Calculated properties

MnO2Zn (I-42d, No. 122); r²SCAN+U; B0 134 GPa
SrAgAu (C2/m); r2SCAN meta-GGA; B0 56 GPa